Computed values

| crystal | symmetry | case | functional | remark | result |
|---|---|---|---|---|---|
| monoclinic HfO₂ | - | hafnium–oxygen divacancy (Va_{Hf}–Va_{O}) | HSE06 | the host may rearrange around v_Hf–v_O(0) | (0/2−) transition level above the valence band 1.66 eV; (0/2−) transition level below the conduction band 4.03 eV |
| SrMg₃TiN₄ | I4₁/a | Al substitutional on Mg, on the 16f position with (x, y, z) = (0.02, 0.41, 0.06) | HSE06 | - | (+/0) donor level above the valence band 3.22 eV; donor ionization energy (+/0) 0.37 eV; acceptor ionization energy (0/−) 3.43 eV; (0/−) acceptor level below the conduction band 0.17 eV |